Computed values

Q: What does r²SCAN give for LaRh$_2$Ge$_2$(101) in I4/mmm (outermost layer half a layer of La, subsurface Rh)?
A: The surface energy is 1.44 J/m2.

Q: What does r²SCAN give for Ti$_2$TcO$_6$(100) in Imm2?
A: The surface energy is 0.88 J/m2.